Computed values

Compound; Symmetry; Case; Method; Remark; Result
VP5O15; P21/m; -; r2SCAN+rVV10; -; "average Bader volume of V 6.7 Å^3; average Bader volume of P 2.9 Å^3; average Bader volume of O 16.6 Å^3"
EuZn₂; Imma; -; r2SCAN; -; "number of electrons in occupied 5d states per Eu atom 2.3; occupied Eu 5d band center relative to the Fermi level -2.22 eV; number of electrons in occupied 4f states per Eu atom 6.8; occupied Eu 4f band center relative to the Fermi level -0.46 eV; number of electrons in occupied 3d states per Zn atom 10; occupied Zn 3d band center relative to the Fermi level -7.33 eV"
Ca₂PaPuO₈; Cmmm; -; r2SCAN; -; "number of electrons in occupied 5f states per Pu atom 4.7; Pu 5f-band center vs. VBM (occupied states) -2.14 eV; number of electrons in occupied 2p states per O atom 4.6; O 2p-band center vs. VBM (occupied states) -2.28 eV"
BaSnVF₆; P1; -; r2SCAN+U; -; "Pugh's ductility index (B/G) 2.33; compressional wave velocity 3.55 km s⁻¹; speed of sound (transverse waves) 1.85 km s⁻¹; average sound speed v_avg 2.07 km s⁻¹; θ_Debye 249 K; minimum phonon thermal conductivity 0.66 W/(m·K)"
α-OsP4; P21/c; -; r2SCAN+rVV10; no self-trapped carrier was found; self-trapping energy EST of a hole 0.00 eV
MgNiSn; Pnma; 119Sn Mössbauer spectrum; r2SCAN; -; "isomeric shift of Sn referred to CaSnO₃ or SnO₂ 1.75 mm/s; nuclear quadrupole splitting of Sn -1.45 mm/s; Vzz(Sn) 16.4 ×10²¹ V/m²; asymmetry parameter of the electric field gradient at Sn 0.66"
CaMoNiP₂; I-4m2; -; r2SCAN; -; "intensity reflection coefficient at 450 nm 39 %; intensity reflection coefficient at 550 nm 50 %; intensity reflection coefficient at 633 nm 46 %; intensity reflection coefficient at 650 nm 46 %"
Tl₅AuBr₈; I-4; -; r2SCAN+rVV10; -; "average Bader volume of Tl 32.2 Å^3; average Bader volume of Au 23.1 Å^3; average Bader volume of Br 34.1 Å^3"
Ta4Ni9Cu3; Pmm2; -; r2SCAN; -; "bare conduction-electron plasma energy Ep 3.55 eV; lowest unscreened intraband plasma energy over electric-field directions 3.13 eV; first (lowest) plasmon energy 15.90 eV; αs (opaque sample) 44 %; VLT (10 nm film) 16 %; spectral width of the indefinite-permittivity range 0.00 eV"
Na3YbF7; Cm; -; HSE06; -; calculated electronic band gap 0.11 eV
BePbS₂; Pmc2₁; -; HSE06; -; lowest optical-branch frequency at the BZ center (negative for an imaginary mode) 41.15 cm^-1
Ni2NbO5; P-1; -; r2SCAN+U; -; V/N 11.3 Å^3/atom
MgTl₂Pb; P4/nmm; -; r2SCAN; -; DOS(EF) (with SOC) 0.31 per eV per atom
LaNiIrAs₂; P4/nmm; -; HSE06; -; calculated Eg (with SOC) 0.00 eV
cubic BaSnO₃(100) on a tetragonal Ba₂SnO₄(001) substrate; -; -; r2SCAN+rVV10; -; "work of separation (WoS) 2.89 J/m^2; closest atomic contact across the interface 2.05 Å; dipole potential step across the interface 1.95 eV"
Zr₂NiAl₅; Pbam; -; r2SCAN; -; resistivity × MFP, worst axis 23.7 ×10⁻¹⁶ Ω m²